At the PET-OMat-S (machine-learned potential) level, GeS2 (germanium disulfide) (I-42d) shows a unit-cell volume (12 atoms) of 306.9 Å³ and a volume per atom of 25.58 Å³. At the r²SCAN level, C3Fe4Mn (Cmcm) shows a unit cell volume of 300.2 Å³ and a number of formula units Z of 4. At the MS2 level, GaPd (Pm-3m) shows a conventional cell volume of 28.72 Å³ and a number of atoms in the cell of 2. At the r²SCAN+U+rVV10 level, Cl4Cs2F2V (C2/m) shows a unit-cell volume (Z = 2) of 493.6 Å³. At the PET-OMat-S (machine-learned potential) level, BiCu (P63/mmc) shows a unit-cell volume of 87.18 Å³ and a number of atoms in the cell of 4. At the r²SCAN level, Al2BaCu9 (I41/amd) shows a unit-cell volume (48 atoms) of 710.4 Å³. At the PBE level, ordered Ba0.5Sr0.5HfO3 (P4/mmm) shows a unit cell volume of 145.0 Å³ and a number of atoms in the cell of 10. At the PBE+D3 level, (NO2)BrF6 (nitryl hexafluorobromate) (Cm) shows a unit cell volume (20 atoms) of 319.8 Å³ and a volume per atom of 15.99 Å³. At the PBE level, ordered In0.25Ga0.5Al0.25Sb (R3m) shows a unit cell volume (hexagonal axes) of 760.3 Å³ and a number of atoms in the cell of 24. According to r²SCAN+rVV10, Cs6Ga12Ge13Sb5Si4 (F-43m) has a unit cell volume of 4058 Å³ and a number of formula units Z of 4. According to r²SCAN, HZn2PO5 (P-1) has a unit cell volume of 194.1 Å³ and a number of atoms in the cell of 18. According to r²SCAN+rVV10, C12H8CuN4S2 (C2/c) has a unit cell volume of 1239 Å³ and a number of formula units Z of 4. According to r²SCAN+rVV10, AsBi3Cr (P1) has a volume of the unit cell (Z = 16) of 2230 Å³. According to PBEsol, PdPtW (Cmcm) has a cell volume (Z = 4) of 177.2 Å³. At the PET-OMat-S+D3(BJ) (machine-learned potential) level, WAlSe4 (C2/m) shows a volume of the unit cell of 495.5 Å³ and a number of atoms in the cell of 24. According to rigid-ion Morse (force field), diopside (CaMgSi2O6) (C2/c) has a unit cell volume (40 atoms) of 450.9 Å³.